| compound | symmetry | system | theory | remark | result |
|---|---|---|---|---|---|
| rhombohedral Cs₂TlZn₃F₁₂ | R3̄m, rhombohedral | - | DFT-r2SCAN | - | minimum zinc–fluorine bond distance d_min 1.93 Å; minimum thallium–fluorine bond distance d_min 2.17 Å; minimum cesium–fluorine bond distance d_min 3.18 Å |
| orthorhombic YSn₂ | Cmcm, orthorhombic | - | DFT-r2SCAN | - | V/N 26.4 Å3/atom |
| α-GaN | - | Fᵢ-C_Ga associate | DFT-HSE06 | C_Ga–F_i can rearrange into a lower defect; F_i can rearrange into a lower defect | E_bind for C_Ga⁺ + Fᵢ⁰ → (C_Ga–Fᵢ)⁺ (energy cost of separating the pair) 1.73 eV; E_bind for C_Ga⁺ + Fᵢ⁻ → (C_Ga–Fᵢ)⁰ (energy cost of separating the pair) 1.51 eV |
| rhombohedral Ti₄CuAl₃ | R3m, rhombohedral | - | DFT-PBEsol | - | V/N 15.7 Å3/atom |
| cubic NbFeSb | F4̄3m, cubic | - | r²SCAN+SOC | The undoped crystal's own electrons and holes change the coefficient by 10 μV/K or more up to 10¹⁸ per cm³ at 600 K and up to 10¹⁹ at 900 K, and the second set's often at heavier doping and lower temperature too. Those values, of which some even have their sign reversed, hang on the gap, and on giving electrons and holes the same relaxation time. HSE06 gives these bands a gap of 1.25 eV | Seebeck coefficient S of the undoped material at 600 K -282 uV/K; Seebeck coefficient S of the undoped material at 900 K -176 uV/K |
| triclinic GaTa₃N₆ | P1̄, triclinic | - | DFT-r2SCAN | - | E_f -1.00 eV per atom |
| RbLuS₂(0001) (R3̄m) with a Zr₃AlN(001) (Cmcm) overlayer | - | - | r²SCAN+rVV10 with HSE06 band edges | this method failed a lab check: a barrier's change between two metals on one substrate | Schottky barrier Φn 2.98 eV; Schottky barrier Φp 0.26 eV |
| monoclinic BaYAuSe₃ | P2₁/m, monoclinic | - | r²SCAN+rVV10 | - | E_f -1.74 eV per atom |
| orthorhombic ZnCoPdO₄ | Imma, orthorhombic | 300 K | r²SCAN+U | - | phonon frequency at 50% of cumulative κ_lat (grain size 100 nm) 90 1/cm; phonon frequency at 90% of cumulative κ_lat (grain size 100 nm) 238 1/cm |
| amorphous hafnium scandium oxynitride (Sc/(Hf+Sc) = 0.31, N/(N+O) = 0.23) | - | - | r²SCAN+rVV10 | a learned potential made the glass; this method failed its lab check; its conductivities tend to be low | 100 K thermal conductivity by the Allen-Feldman (AF) method 0.401 W/m·K; 150 K thermal conductivity by the Allen-Feldman (AF) method 0.561 W/m·K; 200 K thermal conductivity by the Allen-Feldman (AF) method 0.684 W/m·K; 250 K thermal conductivity by the Allen-Feldman (AF) method 0.772 W/m·K; 400 K thermal conductivity by the Allen-Feldman (AF) method 0.915 W/m·K; 500 K thermal conductivity by the Allen-Feldman (AF) method 0.959 W/m·K |
| orthorhombic ordered Ba₀.₅Sr₀.₅O₂ | Cmmm, orthorhombic | - | SevenNet-0 (machine-learned potential) | - | V/N 16.0 Å3/atom |
| tetragonal La₄Cu₄O₄SeS₃ | P4mm, tetragonal | - | DFT-r2SCAN | - | maximum phonon wavenumber 555 1/cm; highest Γ-point LO phonon wavenumber 555 1/cm; mean phonon frequency 202 1/cm; ΘD from the first moment of the phonon DOS 387 K; largest gap in the phonon spectrum 8 1/cm; zero-point energy correction 37.5 meV atom⁻¹ |